DFT results

When Bi2TeS2 in R3m (gap: HSE06, wavelength: 589, thickness: 500) is calculated with an independent-particle absorption spectrum with spin-orbit coupling (r2SCAN, with HSE06's shift), the theoretical optical absorption edge minus bandgap (with SOC) is 0.07 eV, the refractive index at 589 nm including spin-orbit coupling is 5.00 and the birefringence at 589 nm with SOC is 0.017.